Calculated properties

Within rVV10, ReW3Se7Te [P3m1] is found to have a volume of the unit cell of 261.8 Å³ and a number of formula units Z of 1.

Pd2Ge [I4/mmm] was studied in r2SCAN+SOC, where its cell volume V equals 98.65 Å³ and its number of formula units Z equals 2.

Within r²SCAN, La3Pd4Ga4 [Immm] is found to have a cell volume (22 atoms) of 473.4 Å³.

Y2Mn3P2O2 [Cmcm] was studied in r2SCAN+rVV10, where its volume of the unit cell (36 atoms) equals 566.3 Å³ and its volume per atom equals 15.73 Å³.

Within r2SCAN+rVV10, NaCu3TiTe4 [P-43m] is found to have a cell volume of 240.5 Å³, a number of atoms in the cell of 9 and a volume per atom of 26.72 Å³.

Within r²SCAN, Sc5SiSe5 [C2/m] is found to have a volume of the conventional unit cell of 486.1 Å³ and a number of formula units Z of 2.

GaVO4 [Cmcm] was studied in r²SCAN, where its conventional cell volume (24 atoms) equals 274.9 Å³.

Within optB88-vdW, Cs3Au2Cl2Br3 [I4/mmm] is found to have a volume of the unit cell of 740.1 Å³, a number of atoms in the cell of 20 and a volume per atom of 37.01 Å³.

GdNi5 [P6/mmm] was studied in SevenNet-0 (machine-learned potential), where its unit cell volume (Z = 1) equals 81.70 Å³.

Within TM, CdHg3F8 [Pm] is found to have a unit cell volume of 152.1 Å³ and a number of atoms in the cell of 12.

AgGaSn2P4 [I-4] was studied in r²SCAN, where its volume of the unit cell equals 374.9 Å³ and its number of formula units Z equals 2.

Within rev-vdW-DF2, Th2SbP2 [P4/nmm] is found to have a unit cell volume of 252.0 Å³ and a number of atoms in the cell of 10.